DFT results

Crystal & Space group & Method & Result \\
\hline
hexagonal Zr$_{2}$CAs & P6$_{3}$/mmc, No. 194 & rev-vdW-DF2 & cell volume V 130.9 Å³; number of atoms in the cell 8 \\
triclinic CuPS$_{3}$ & P$\bar{1}$, No. 2 & PBEsol & unit cell volume (Z = 4) 428.0 Å³ \\